First-principles data

Compound & Symmetry & Case & Functional & Remark & Result \\
\hline
Ga8SnGeSb4Te2 & P-42m & - & r²SCAN+rVV10 & - & energy of formation -0.2 eV/atom \\
Sn$_{2}$AgNaI$_{6}$ & R3 & - & r²SCAN+rVV10 & - & energy of formation -0.6 eV/atom \\
RhTaZr$_{2}$ & P4/mmm & - & r2SCAN & - & states at Fermi level with spin-orbit coupling 0.75 per eV per atom; cohesive energy with spin-orbit coupling 6.38 eV/atom \\
AgIn₂AsTe₂ & I-4m2, no. 119 & - & r²SCAN+rVV10 & - & volume 32 Å³/atom \\
VBa$_{2}$S$_{4}$ & P2$_{1}$/m & (001)-oriented surface, Ba-terminated, with S beneath, from the bulk band edges & r²SCAN+rVV10 & - & surface ionization energy 2.9 eV \\
Al$_{2}$CS & P-3m1 & temperature: 300 & Boltzmann equation in the hybrid HSE06+D3 & - & mean lattice thermal conductivity at 300 K by the Boltzmann equation in HSE06 79.64 W/(m K); lattice thermal conductivity in its worst direction at 300 K by the Boltzmann equation in HSE06 5.80 W/(m K); ratio of the best direction's lattice thermal conductivity to the worst's at 300 K by the Boltzmann equation in HSE06 20.11; mean width of the phonons, as a share of their frequency, at 300 K by the Boltzmann equation in HSE06 0.45 %; share of the lattice thermal conductivity that is tunnelling between modes at 300 K by the Boltzmann equation in HSE06 0.11 % \\
Li2MgSnS4 & I-4 & - & HSE06 & - & lattice thermal conductivity along a at 300 K by the Boltzmann equation in HSE06 8.85 W/(m K); lattice thermal conductivity along b at 300 K by the Boltzmann equation in HSE06 8.85 W/(m K); lattice thermal conductivity along c at 300 K by the Boltzmann equation in HSE06 11.05 W/(m K); free path beyond which half of the heat is carried at 300 K by the Boltzmann equation in HSE06 89.6 nm; mean lattice thermal conductivity with one isotope of each element at 300 K by the Boltzmann equation in HSE06 9.99 W/(m K); share of the heat-carrying phonons' scattering that is by four-phonon collisions at 300 K by the Boltzmann equation in HSE06 10.2 % \\
Ga$_{3}$PO$_{7}$(11-20)/KI(100) heterostructure & - & - & r²SCAN+rVV10 with HSE06 band edges & - & valence offset (film less substrate) -0.922 eV; conduction offset (film less substrate) -0.167 eV \\
Mg5TiIn2 & Amm2 & - & r2SCAN & - & bulk modulus 52 GPa \\
HoNaRb$_{2}$F$_{6}$ & I4/m & - & HSE06 & - & electronic permittivity 2.01; refractive index 1.42; birefringence 0.002; reflectance below the gap 0.030; electronic polarisability 10.3 Å³ per formula unit \\
ZnMg$_{3}$La$_{4}$ & P4/mmm & - & r2SCAN & - & energy of formation -0.2 eV/atom \\
Au(111) covered by LaB$_{6}$(111) & - & - & r²SCAN+rVV10 & - & work of separation 1.92 J/m²; shortest distance across 2.37 Å; contact potential -1.24 eV \\
Cd$_{4}$Pd$_{13}$Ce$_{6}$ & Im-3m & - & r2SCAN & - & electrons per atom (filled shells, Ce 5d) 2.2; band centre from the Fermi level (filled shells, Ce 5d) -2.61 eV; electrons per atom (filled shells, Ce 4f) 1.2; band centre from the Fermi level (filled shells, Ce 4f) -0.43 eV; electrons per atom (filled shells, Pd 4d) 9.3; band centre from the Fermi level (filled shells, Pd 4d) -3.18 eV \\
Co$_{4}$HfSc & F-43m & - & r2SCAN & - & sizes of spin moments (with spin-orbit coupling, Sc) 0.33 μB; sizes of spin moments (with spin-orbit coupling, Hf) 0.35 μB; sizes of spin moments (with spin-orbit coupling, Co) 1.40 μB; net spin moment (with spin-orbit coupling) 4.04 μB per formula unit \\
Al$_{2}$Cu$_{2}$Te$_{3}$Se & C2 & - & PBEsol & - & hole mass (harmonic mean over directions) 0.244 m_e; shear modulus (Hill average) 26.44 GPa; Young's modulus (Hill average) 69.32 GPa; highest zone-centre vibration of the computed cell 334.0 cm⁻¹; Poisson's ratio (Hill average) 0.311; longitudinal speed of sound in a polycrystal 4.278 km/s \\
Cd$_{2}$Ge$_{2}$As$_{3}$P & C2 & - & r²SCAN+SOC & The undoped crystal's own electrons and holes change the coefficient by 10 μV/K or more up to 10¹⁸ per cm³ at 600 K and up to 10¹⁹ at 900 K, and the second set's often at heavier doping and lower temperature too. Those values hang on the gap, and on giving electrons and holes the same relaxation time. r2SCAN usually makes a gap too narrow. HSE06 gives these bands a gap of 0.83 eV & undoped conductivity over relaxation time (best conducting, 300 K) 0.00025 ×10¹⁸ per Ω m s; undoped conductivity over relaxation time (best conducting, 600 K) 0.043 ×10¹⁸ per Ω m s; undoped conductivity over relaxation time (best conducting, 900 K) 0.32 ×10¹⁸ per Ω m s; undoped conductivity over relaxation time (second, 300 K) 0.00016 ×10¹⁸ per Ω m s; undoped conductivity over relaxation time (second, 600 K) 0.032 ×10¹⁸ per Ω m s; undoped conductivity over relaxation time (second, 900 K) 0.25 ×10¹⁸ per Ω m s \\
K$_{2}$CdTe$_{2}$O$_{6}$ & R-3m & - & r2SCAN & - & volume 18 Å³/atom \\
MgSr$_{2}$BaSe$_{4}$ & Cmcm & - & r²SCAN+rVV10 & - & nearest neighbours (Mg–Se) 2.52 Å; nearest neighbours (Sr–Se) 3.01 Å; nearest neighbours (Ba–Se) 3.36 Å \\
MgPt$_{7}$S$_{8}$O$_{32}$ & P-1 & (100)-oriented surface & r2SCAN & - & surface energy 0.6 J/m2 \\
Mo$_{2}$Ti$_{3}$WC$_{6}$ & C2/m & (110)-oriented surface, 8.6 Å slab & vdW-DF2 & doubtful: it includes the strain energy of another functional's geometry & surface energy 1.8 J/m2 \\
Rh$_{2}$ScY & P4/mmm & - & r2SCAN & - & states at the Fermi level 0.34 per eV per atom \\
AlHf & P4/mmm & - & r²SCAN, from the optical spectrum & - & plasma energy of the free electrons 5.79 eV \\
AlZnMgSc & F-43m & - & r2SCAN & - & energy of formation -0.3 eV/atom \\
Ti$_{4}$TaNb$_{3}$ & P4/mmm & - & LDA & doubtful: it includes the strain energy of another functional's geometry & energy of formation 0.1 eV/atom \\